Simulation summary

At the r2SCAN+rVV10 level, Ni3S2Br2 in P6_3mc, no. 186 shows a cell volume (14 atoms) of 247.1 Å³ and a volume per atom of 17.65 Å³.
According to r2SCAN, AuCu4Tb in F-43m, no. 216 has a cell volume of 352.3 Å³ and a number of formula units Z of 4.
According to PET-MAD-S 1.6 (machine-learned potential), WTi2B2 in P4/mbm, no. 127 has a cell volume of 115.4 Å³ and a number of atoms in the cell of 10.
According to r2SCAN+U, Fe2TiO5 (iron(III) titanate) in C2/c, no. 15 has a cell volume of 335.7 Å³ and a number of formula units Z of 4.
According to rev-vdW-DF2, Ag2BaAs2 in P4/mmm, no. 123 has a cell volume of 121.6 Å³ and a number of formula units Z of 1.
According to PBEsol, In2W2C in P6_3/mmc, no. 194 has a cell volume (Z = 2) of 163.5 Å³.
According to PBE, NiZrSi4 in R-3m, no. 166 has a cell volume (hexagonal axes, 18 atoms) of 285.5 Å³.
At the r2SCAN+U+rVV10 level, Li2Ni4O5 in P-3m1 shows a cell volume (11 atoms) of 95.26 Å³.
According to r2SCAN, Mg2Ba2P2O in P6_3/mmc, no. 194 has a cell volume of 332.2 Å³ and a number of formula units Z of 2.
At the MACE-MPA-0 (machine-learned potential) level, AlGaIn2As4 in Pmm2, no. 25 shows a cell volume of 212.5 Å³ and a number of formula units Z of 1.
At the r2SCAN level, PaCs2F7 in C2/c, no. 15 shows a cell volume of 738.0 Å³ and a number of atoms in the cell of 40.
According to MS1, CuBeP in P6_3mc, no. 186 has a cell volume (Z = 2) of 81.53 Å³.
At the MACE-MPA-0 (machine-learned potential) level, LaBaNaCl6 in P3, no. 143 shows a cell volume of 241.2 Å³ and a number of atoms in the cell of 9.
According to RPBE, rock-salt TiN in Fm-3m has a cell volume of 78.39 Å³ and a number of atoms in the cell of 8.
At the PBE+D3(BJ) level, ZrCl4 (zirconium(IV) chloride) in P2/c, no. 13 shows a cell volume of 275.5 Å³ and a number of atoms in the cell of 10.
At the r2SCAN level, TaLa3O7 in Cmmm, no. 65 shows a cell volume of 338.4 Å³, a number of atoms in the cell of 22 and a volume per atom of 15.38 Å³.
At the r2SCAN+U level, CrAs3O6 in Aem2, no. 39 shows a cell volume (Z = 4) of 571.2 Å³.
At the MEAM (force field) level, dhcp Co in P63/mmc shows a cell volume (4 atoms) of 44.20 Å³ and a volume per atom of 11.05 Å³.
At the PBEsol level, CaHF (calcium fluoride hydride) in F-43m, no. 216 shows a cell volume of 157.3 Å³ and a number of formula units Z of 4.
According to r2SCAN, SnCdNa2S4 in C2, no. 5 has a cell volume of 426.2 Å³ and a number of atoms in the cell of 16.
According to r2SCAN, Ti3ScC4 in Cmmm, no. 65 has a cell volume (16 atoms) of 171.0 Å³ and a volume per atom of 10.69 Å³.
According to r2SCAN, Cs2PoCl2Br4 in I4/mmm has a cell volume (Z = 2) of 666.7 Å³.
According to r2SCAN, Ga12PtY4 in Im-3m, no. 229 has a cell volume of 630.0 Å³ and a number of formula units Z of 2.
At the r2SCAN level, ScNdSi in I4/mmm, no. 139 shows a cell volume of 296.5 Å³ and a number of atoms in the cell of 12.
At the PBEsol level, Bi2PtNi in P-3m1, no. 164 shows a cell volume of 83.01 Å³ and a number of formula units Z of 1.
According to r2SCAN, TlNb8 in I4/mmm, no. 139 has a cell volume (18 atoms) of 334.4 Å³.
At the HSE06 level, RuSO4 in Cmcm, no. 63 shows a cell volume (24 atoms) of 272.2 Å³.
According to PBEsol, SnPbSe2 in P4/mmm, no. 123 has a cell volume (4 atoms) of 109.7 Å³.
At the AM05 level, SnAuCu in I4/mmm, no. 139 shows a cell volume of 212.2 Å³ and a number of formula units Z of 4.
According to r2SCAN+rVV10, RhIrAl2 in Fm-3m has a cell volume of 212.4 Å³ and a number of atoms in the cell of 16.
According to revTPSS, MoReP2 in Pmc21 has a cell volume of 110.4 Å³ and a number of formula units Z of 2.
According to r2SCAN, CdCu in Fd-3m, no. 227 has a cell volume (Z = 8) of 253.9 Å³.